First-principles data

DFT-r2SCAN run on baddeleyite-type titanium dioxide (P21/c), calculated at 300 K finished: lattice thermal conductivity within one 100 nm grain (a) = 7.3 W/(m K), lattice thermal conductivity within one 100 nm grain (b) = 8.0 W/(m K), lattice thermal conductivity within one 100 nm grain (c) = 7.6 W/(m K)
r2SCAN+U with the gap of HSE06, with independent particles run on Ta2Ti2Cu3O12 (Pn-3), gap: HSE06, wavelength: 193, period: 100, width: 30, height: 200 finished: film's refractive index n at 193 nm = 2.19, film's extinction coefficient k at 193 nm = 1.16
r2SCAN+rVV10 run on HfThSr2P4 (P2/m) finished: states at the Fermi level = 0.008 per eV per atom
DFT-r2SCAN run on AuAg3La4 (Pm) finished: nearest neighbours (Ag–Ag) = 2.98 Å, nearest neighbours (Ag–Au) = 3.05 Å, nearest neighbours (La–Au) = 3.15 Å, nearest neighbours (La–Ag) = 3.17 Å
SG4 run on ZrCu2As2 (P-3m1) finished: density of states within about 0.2 eV of the Fermi level = 0.169 states/eV per atom
mTASK run on Zn7CdS7Se (P3m1) finished: hole mass (harmonic mean over directions) = 0.570 m_e, median energy of the optical transitions = 8.066 eV
DFT-r2SCAN run on Zn3LiPt2Zr3 (P-62m) finished: calculated band gap = 0.00 eV
r2SCAN+U+rVV10 run on Fe2SrRbBr8 (P1) finished: energy above hull = 54 meV/atom, density = 3.80 g/cm³